DFT results

compound & symmetry & functional & molar heat capacity at constant volume at 50 K [J/(mol K)] & molar heat capacity at constant volume at 100 K [J/(mol K)] & molar heat capacity at constant volume at 200 K [J/(mol K)] & molar heat capacity at constant volume at 298 K [J/(mol K)] & molar heat capacity at constant volume at 600 K [J/(mol K)] & molar heat capacity at constant volume at 1000 K [J/(mol K)] \\
\hline
CrSnIrO6 & P42nm, #102 & r2SCAN+U & 15.3 & 54.0 & 120.6 & 160.2 & 204.3 & 216.9 \\
MnPd3O8 & R-3m, #166 & r²SCAN & 20 & 59 & 149 & 210 & 272 & 289 \\
O3-sodium chromite (NaCrO2) & R-3m, #166 & r2SCAN+U & 4.0 & 22.8 & 57.6 & 75.6 & 92.8 & 97.2 \\
SrZrTeO6 & P312, #149 & r²SCAN & 31.5 & 72.0 & 133.2 & 169.2 & 207.0 & 217.8 \\
Ba11In6O3 & I4/mcm & r²SCAN & 304 & 422 & 476 & 488 & 496 & 498 \\
Ca5SnSe6 & C2/m & r2SCAN+rVV10 & 103 & 211 & 272 & 287 & 296 & 298 \\
KV2SbO8 & Pnma, #62 & r²SCAN & 47 & 106 & 180 & 220 & 270 & 288 \\
CaSnF6 & R-3 & r²SCAN & 44.8 & 92.0 & 144.0 & 168.0 & 190.4 & 196.0 \\
Ba2Ge & Pnma & r²SCAN & 48.9 & 66.3 & 72.6 & 73.8 & 74.7 & 74.7 \\
scandium oxyfluoride (ScOF) & P21/c, #14 & r²SCAN & 6.6 & 23.4 & 47.7 & 59.1 & 70.2 & 73.2 \\
BiMnS2Br & C2/m, #12 & r²SCAN & 48.0 & 84.5 & 111.0 & 118.0 & 123.0 & 124.0 \\
Ba3MnSn2O9 & P-3m1, #164 & r2SCAN+U & 50 & 144 & 258 & 309 & 354 & 368 \\